{"formula": "orthorhombic Cd2HgS3", "sg": "Cmc21", "case": "vacant Cd site", "xc": "r²SCAN+rVV10 with HSE06 band edges", "unpaired-spin count for q = +4": 0.00, "unpaired-spin count for q = +3": 1, "unpaired-spin count for q = +2": 0.00, "unpaired-spin count for q = 0": 0.00, "unpaired-spin count for q = -2": 0.00}
{"formula": "CaZrV2O8", "sg": "I-4m2", "case": "O vacancy, site 8i at 0.32 0 0.06", "xc": "r²SCAN with HSE06 band edges", "remark": "further charges may be stable", "unpaired-spin count for q = +2": 0.00, "unpaired-spin count for q = +1": 1, "unpaired-spin count for q = 0": 0.00}